Simulation summary

crystal & symmetry & theory & remark & result \\
\hline
pyrochlore La$_{2}$Hf$_{2}$O$_{7}$ & Fd$\bar{3}$m, no. 227 & revTPSS & - & unit cell volume (Z = 8) 1250 Å³ \\
Bi3 Sb1 Te6 & Cm, no. 8 & PET-OMAD-S+D3(BJ) (machine-learned potential) & - & unit cell volume 630.8 Å³; number of atoms in the cell 20; volume per atom 31.54 Å³ \\
Pb3ZnS4 & P4/mmm & PET-OMat-S (machine-learned potential) & - & unit cell volume 201.4 Å³; number of formula units Z 1 \\
Pt3 Ta1 & I4/mmm, no. 139 & HSEsol & - & unit-cell volume 243.4 Å³; number of atoms in the cell 16 \\
Fe1 Ir1 Sr1 & Imma, no. 74 & SevenNet-0 (machine-learned potential) & - & volume of the conventional unit cell (12 atoms) 225.9 Å³ \\
N3 Nb1 Ta2 & Amm2, no. 38 & DFT-HSE06 & - & unit cell volume 128.0 Å³; number of formula units Z 2; volume per atom 10.67 Å³ \\
Ge1 Hf1 Si1 Ti1 & Pmm2, no. 25 & MACE-MPA-0 (machine-learned potential) & doubtful & cell volume 135.3 Å³; number of formula units Z 2 \\
Ba1 Cu1 Lu1 S2 Te1 & Cmcm, no. 63 & DFT-HSE06 & - & volume of the unit cell 643.7 Å³; number of atoms in the cell 24 \\